cubic Ra2OsO6 (Fm-3m) was studied in r2SCAN meta-GGA, where its field gradient Vzz (Ra) equals 0.00 ×10²¹ V/m², its field gradient Vzz (Os) equals 0.00 ×10²¹ V/m², its field gradient Vzz (O) equals 0.86 ×10²¹ V/m², its field gradient's asymmetry (O) equals 0.00, its quadrupole coupling size (O) equals 0.533 MHz and its highest NQR line (O) equals 0.160 MHz. Within r2SCAN+rVV10, monoclinic SrTe2F10 (C2/c) is found to have a field gradient Vzz (Sr) of 4.40 ×10²¹ V/m², a field gradient's asymmetry (Sr) of 0.26, a quadrupole coupling size (Sr) of 32.4 MHz, a highest NQR line (Sr) of 5.38 MHz, a field gradient Vzz (Te) of -36.6 ×10²¹ V/m² and a field gradient's asymmetry (Te) of 0.05. Within r2SCAN meta-GGA, Sc2TiSe4 (C2/m) is found to have a field gradient Vzz (Sc) of -0.99 ×10²¹ V/m², a field gradient's asymmetry (Sc) of 0.13, a quadrupole coupling size (Sc) of 5.27 MHz, a highest NQR line (Sc) of 1.13 MHz, a field gradient Vzz (Ti) of -4.42 ×10²¹ V/m² and a field gradient's asymmetry (Ti) of 0.21. Within r2SCAN+rVV10, rhombohedral SrAg8Te6 (R-3) is found to have a field gradient Vzz (Sr) of -0.25 ×10²¹ V/m², a field gradient's asymmetry (Sr) of 0.00, a quadrupole coupling size (Sr) of 1.82 MHz, a highest NQR line (Sr) of 0.303 MHz, a field gradient Vzz (Te) of -17.3 ×10²¹ V/m² and a field gradient's asymmetry (Te) of 0.37. Ac2N2Se (C2/c) was studied in r2SCAN meta-GGA, where its field gradient Vzz (Ac) equals 17.0 ×10²¹ V/m², its field gradient's asymmetry (Ac) equals 0.99, its field gradient Vzz (N) equals 5.91 ×10²¹ V/m², its field gradient's asymmetry (N) equals 0.19, its quadrupole coupling size (N) equals 2.92 MHz and its highest NQR line (N) equals 2.33 MHz. orthorhombic Ti4CuO2 (Cmcm) was studied in r2SCAN meta-GGA, where its field gradient Vzz (Cu) equals 2.76 ×10²¹ V/m², its field gradient's asymmetry (Cu) equals 0.75, its quadrupole coupling size (Cu) equals 14.7 MHz, its highest NQR line (Cu) equals 8.00 MHz, its field gradient Vzz (O) equals 1.69 ×10²¹ V/m² and its field gradient's asymmetry (O) equals 0.34. Within r2SCAN+rVV10, orthorhombic Ba2BeP2 (Ibam) is found to have a field gradient Vzz (Ba) of -5.73 ×10²¹ V/m², a field gradient's asymmetry (Ba) of 0.46, a quadrupole coupling size (Ba) of 32.7 MHz, a highest NQR line (Ba) of 16.9 MHz, a field gradient Vzz (Be) of -0.005 ×10²¹ V/m² and a field gradient's asymmetry (Be) of 0.30. Within r2SCAN meta-GGA, orthorhombic RaAlH5 (Pna2_1) is found to have a field gradient Vzz (Ra) of -6.96 ×10²¹ V/m², a field gradient's asymmetry (Ra) of 0.95, a field gradient Vzz (Al) of -1.68 ×10²¹ V/m², a field gradient's asymmetry (Al) of 0.27, a quadrupole coupling size (Al) of 5.95 MHz and a highest NQR line (Al) of 1.76 MHz. orthorhombic BaPt2Ga5 (Immm) was studied in r2SCAN meta-GGA, where its field gradient Vzz (Ba) equals 10.3 ×10²¹ V/m², its field gradient's asymmetry (Ba) equals 0.28, its quadrupole coupling size (Ba) equals 58.9 MHz and its highest NQR line (Ba) equals 29.9 MHz. Within r2SCAN meta-GGA, Sc4BBi2 (I4/mmm) is found to have a field gradient Vzz (B) of -0.05 ×10²¹ V/m², a field gradient's asymmetry (B) of 0.00, a quadrupole coupling size (B) of 0.052 MHz, a highest NQR line (B) of 0.026 MHz, a field gradient Vzz (Bi) of -16.2 ×10²¹ V/m² and a field gradient's asymmetry (Bi) of 0.00. Within r2SCAN meta-GGA, monoclinic Rb2K3NaF6 (C2/m) is found to have a field gradient Vzz (Rb) of 2.62 ×10²¹ V/m², a field gradient's asymmetry (Rb) of 0.07, a quadrupole coupling size (Rb) of 8.45 MHz, a highest NQR line (Rb) of 4.23 MHz, a field gradient Vzz (Na) of -0.54 ×10²¹ V/m² and a field gradient's asymmetry (Na) of 0.52. Within r2SCAN meta-GGA, Sr2Ag3Zn5 (Ibam) is found to have a field gradient Vzz (Sr) of -1.05 ×10²¹ V/m², a field gradient's asymmetry (Sr) of 0.74, a quadrupole coupling size (Sr) of 7.76 MHz and a highest NQR line (Sr) of 1.23 MHz. Within r2SCAN meta-GGA, Bi2WO6 (P42/mnm) is found to have a field gradient Vzz (Bi) of 11.0 ×10²¹ V/m², a field gradient's asymmetry (Bi) of 0.58, a quadrupole coupling size (Bi) of 112 MHz, a highest NQR line (Bi) of 18.1 MHz, a field gradient Vzz (W) of -19.3 ×10²¹ V/m² and a field gradient's asymmetry (W) of 0.67. Within r2SCAN meta-GGA, monoclinic AuZnSb2 (Cm) is found to have a field gradient Vzz (Zn) of -7.71 ×10²¹ V/m², a field gradient's asymmetry (Zn) of 0.17, a quadrupole coupling size (Zn) of 22.7 MHz and a highest NQR line (Zn) of 6.79 MHz. Within r2SCAN meta-GGA, orthorhombic BaTi4N6 (Cmcm) is found to have a field gradient Vzz (Ba) of -19.3 ×10²¹ V/m², a field gradient's asymmetry (Ba) of 0.97, a quadrupole coupling size (Ba) of 110 MHz and a highest NQR line (Ba) of 63.3 MHz. Within r2SCAN+rVV10, monoclinic Np(HF2)F4 (C2/m) is found to have a field gradient Vzz (H) of 1.07 ×10²¹ V/m², a field gradient's asymmetry (H) of 0.07, a quadrupole coupling size (H) of 0.074 MHz and a highest NQR line (H) of 0.057 MHz. orthorhombic CsNaAc2O4 (Cmcm) was studied in r2SCAN meta-GGA, where its field gradient Vzz (Cs) equals 6.12 ×10²¹ V/m², its field gradient's asymmetry (Cs) equals 0.37, its quadrupole coupling size (Cs) equals 0.508 MHz, its highest NQR line (Cs) equals 0.107 MHz, its field gradient Vzz (Na) equals 1.83 ×10²¹ V/m² and its field gradient's asymmetry (Na) equals 0.63. rhombohedral BiAuS2 (R-3m) was studied in r2SCAN+rVV10, where its field gradient Vzz (Bi) equals 4.09 ×10²¹ V/m², its field gradient's asymmetry (Bi) equals 0.00, its quadrupole coupling size (Bi) equals 41.8 MHz, its highest NQR line (Bi) equals 6.96 MHz, its field gradient Vzz (S) equals 4.16 ×10²¹ V/m² and its field gradient's asymmetry (S) equals 0.00. Within r2SCAN meta-GGA, orthorhombic Ti2VMo3 (Cmmm) is found to have a field gradient Vzz (V) of 0.19 ×10²¹ V/m², a field gradient's asymmetry (V) of 0.92, a quadrupole coupling size (V) of 0.236 MHz and a highest NQR line (V) of 0.046 MHz. hexagonal DyPtP (P-6m2) was studied in r2SCAN meta-GGA, where its field gradient Vzz (P) equals -4.37 ×10²¹ V/m² and its field gradient's asymmetry (P) equals 0.00. tetragonal Ru2MnGa (P4/mmm) was studied in r2SCAN meta-GGA, where its field gradient Vzz (Ru) equals -1.92 ×10²¹ V/m², its field gradient's asymmetry (Ru) equals 0.00, its quadrupole coupling size (Ru) equals 21.3 MHz, its highest NQR line (Ru) equals 6.40 MHz, its field gradient Vzz (Mn) equals 0.96 ×10²¹ V/m² and its field gradient's asymmetry (Mn) equals 0.00. Within r2SCAN meta-GGA, SrPt(SO4)2 (C2/m) is found to have a field gradient Vzz (Sr) of -6.44 ×10²¹ V/m², a field gradient's asymmetry (Sr) of 0.19, a quadrupole coupling size (Sr) of 47.5 MHz, a highest NQR line (Sr) of 7.89 MHz, a field gradient Vzz (S) of -3.13 ×10²¹ V/m² and a field gradient's asymmetry (S) of 0.53. Within r2SCAN meta-GGA, tetragonal Ba5MgIn4 (P4/mmm) is found to have a field gradient Vzz (Mg) of 0.26 ×10²¹ V/m², a field gradient's asymmetry (Mg) of 0.00, a quadrupole coupling size (Mg) of 1.25 MHz and a highest NQR line (Mg) of 0.374 MHz. Within r2SCAN meta-GGA, orthorhombic Ga2AlN3 (Imm2) is found to have a field gradient Vzz (Ga) of -0.35 ×10²¹ V/m², a field gradient's asymmetry (Ga) of 0.63, a quadrupole coupling size (Ga) of 1.46 MHz, a highest NQR line (Ga) of 0.779 MHz, a field gradient Vzz (Al) of 0.26 ×10²¹ V/m² and a field gradient's asymmetry (Al) of 0.06. monoclinic Sr2ZnSi2 (C2/m) was studied in r2SCAN meta-GGA, where its field gradient Vzz (Zn) equals 6.45 ×10²¹ V/m², its field gradient's asymmetry (Zn) equals 0.06, its quadrupole coupling size (Zn) equals 19.0 MHz and its highest NQR line (Zn) equals 5.71 MHz. TaVSe4 (C2/m) was studied in r2SCAN+rVV10, where its field gradient Vzz (Ta) equals -15.7 ×10²¹ V/m², its field gradient's asymmetry (Ta) equals 0.32, its quadrupole coupling size (Ta) equals 1204 MHz, its highest NQR line (Ta) equals 255 MHz, its field gradient Vzz (V) equals -5.67 ×10²¹ V/m² and its field gradient's asymmetry (V) equals 0.03. Within r2SCAN meta-GGA, hexagonal HfZrCu2Ga2 (P-6m2) is found to have a field gradient Vzz (Hf) of -24.7 ×10²¹ V/m², a field gradient's asymmetry (Hf) of 0.00, a quadrupole coupling size (Hf) of 2012 MHz, a highest NQR line (Hf) of 431 MHz, a field gradient Vzz (Zr) of -6.60 ×10²¹ V/m² and a field gradient's asymmetry (Zr) of 0.00. Within r2SCAN+rVV10, ZrW2O8 (P-3m1) is found to have a field gradient Vzz (Zr) of 3.07 ×10²¹ V/m², a field gradient's asymmetry (Zr) of 0.00, a quadrupole coupling size (Zr) of 13.1 MHz, a highest NQR line (Zr) of 3.92 MHz, a field gradient Vzz (W) of 7.38 ×10²¹ V/m² and a field gradient's asymmetry (W) of 0.00. Within r2SCAN meta-GGA, tetragonal YGa2Si (P4/mmm) is found to have a field gradient Vzz (Y) of 1.69 ×10²¹ V/m², a field gradient's asymmetry (Y) of 0.00, a field gradient Vzz (Ga) of 5.70 ×10²¹ V/m², a field gradient's asymmetry (Ga) of 0.46, a quadrupole coupling size (Ga) of 23.6 MHz and a highest NQR line (Ga) of 12.2 MHz. Within r2SCAN meta-GGA, orthorhombic MgPd2Au5 (Pbam) is found to have a field gradient Vzz (Mg) of 0.53 ×10²¹ V/m², a field gradient's asymmetry (Mg) of 0.28, a quadrupole coupling size (Mg) of 2.54 MHz, a highest NQR line (Mg) of 0.750 MHz, a field gradient Vzz (Pd) of -2.74 ×10²¹ V/m² and a field gradient's asymmetry (Pd) of 0.17. orthorhombic Sc3TiGa4 (Pmma) was studied in r2SCAN meta-GGA, where its field gradient Vzz (Ti) equals 1.27 ×10²¹ V/m², its field gradient's asymmetry (Ti) equals 0.89, its quadrupole coupling size (Ti) equals 7.57 MHz and its highest NQR line (Ti) equals 1.48 MHz. tetragonal GaNbVO6 (P4_2nm) was studied in r2SCAN+U, where its field gradient Vzz (Ga) equals 1.91 ×10²¹ V/m², its field gradient's asymmetry (Ga) equals 0.57, its quadrupole coupling size (Ga) equals 7.90 MHz, its highest NQR line (Ga) equals 4.16 MHz, its field gradient Vzz (Nb) equals 6.33 ×10²¹ V/m² and its field gradient's asymmetry (Nb) equals 0.31.